Computed values

With r2SCAN, we obtain for KCuO (space group I4/mmm, no. 139) a lowest optical-branch frequency at the BZ center (negative for an imaginary mode) of 61.29 cm⁻¹.

With PBEsol, we obtain for Sr4Br3Cl5 (space group Pm) (+5.4% shear strain between [100] and [010]) a lowest optical-branch frequency at the BZ center (negative for an imaginary mode) of 28.82 cm⁻¹, a mean electronic dielectric constant ε_∞ of 3.003 and a directionally averaged long-wavelength refractive index of 1.733.

With PET-OMAD-S (machine-learned potential), we obtain for scheelite-type CaMoO4 (space group I41/a) a lowest optical-branch frequency at the BZ center (negative for an imaginary mode) of 104.1 cm⁻¹.

Calculations on dimagnesium titanate (space group P-3m1, no. 164) with HSE06 yield a lowest optical-branch frequency at the BZ center (negative for an imaginary mode) of 91.18 cm⁻¹.

Calculations on ScAl2N3 (space group Imm2, no. 44) with r2SCAN yield a lowest optical-branch frequency at the BZ center (negative for an imaginary mode) of 217.4 cm⁻¹, a directionally averaged lattice thermal conductivity κ_L at 300 K of 78.13 W/m-K and a mean κ_lat of the monoisotopic crystal at T = 300 K of 78.19 W/m-K.

Calculations on Ti3MoC2As2 (space group P3m1, no. 156) with PET-OMat-S (machine-learned potential) yield a lowest optical-branch frequency at the BZ center (negative for an imaginary mode) of 114.0 cm⁻¹.

Calculations on VReS3Se (space group P3m1, no. 156) (at the lattice parameters of WReS3Se) with r2SCAN+D3(BJ) (remark: doubtful: the cells may be in different spin or electronic states, so their differences needn't come from the stated change) yield a lowest optical-branch frequency at the BZ center (negative for an imaginary mode) of 25.97 cm⁻¹.

With MACE-MPA-0 (machine-learned potential), we obtain for AuZn5 (space group P-62m, no. 189) (under biaxial strain of -1.5% in the (0001) plane) a lowest optical-branch frequency at the BZ center (negative for an imaginary mode) of 46.07 cm⁻¹.

With r2SCAN, we obtain for Hf2GaN (space group P6_3/mmc, no. 194) (+1% strain applied along the [1-100] axis) a lowest optical-branch frequency at the BZ center (negative for an imaginary mode) of 58.36 cm⁻¹.

With PBEsol, we obtain for Ni5Al3 (space group Cmmm, no. 65) (biaxially strained by +3% in the (010) plane, cell otherwise fixed) a lowest optical-branch frequency at the BZ center (negative for an imaginary mode) of 112.2 cm⁻¹.

Calculations on Ni7Ge (space group Fm-3m) (+1.2% biaxial strain in the (001) plane) with PBEsol yield a lowest optical-branch frequency at the BZ center (negative for an imaginary mode) of 111.2 cm⁻¹.

With r2SCAN, we obtain for Ba2O5I (space group C2, no. 5) (at the lattice parameters of Sr2O5I) a lowest optical-branch frequency at the BZ center (negative for an imaginary mode) of 16.78 cm⁻¹.